First-principles data

rhombohedral FeZn<sub>3</sub> (space group R-3m) / r2SCAN / smallest principal plasma frequency: 2.18 eV / largest principal value of the plasma frequency tensor: 2.79 eV / a-axis plasma energy ħω_p: 2.79 eV / plasma frequency ω<sub>p</sub> along b: 2.79 eV / intraband plasma frequency for c-axis polarisation: 2.18 eV / root-mean-square Fermi speed ⟨v_F²⟩^(1/2): 3.34 10⁵ m/s